formula & symmetry & experiment & method & result \\
\hline
K2S2O8 & P-1 & density = 2.5 g/cm³ & DFT (r2SCAN) & distance to the convex hull 77 meV per atom; cohesive energy 4.11 eV/atom; ρ 2.47 g/cc \\
hexagonal Li$_{2}$CuAs & P6$_{3}$/mmc & - & HSE06 + SOC & intrinsic Seebeck coefficient along the a axis at 300 K 43 μV K⁻¹; intrinsic Seebeck coefficient along the a axis at 600 K 64 μV K⁻¹; intrinsic Seebeck coefficient along the a axis at 900 K 72 μV K⁻¹; intrinsic S$_{cc}$(300 K) -28 μV K⁻¹; intrinsic S$_{cc}$(600 K) -54 μV K⁻¹; intrinsic S$_{cc}$(900 K) -75 μV K⁻¹ \\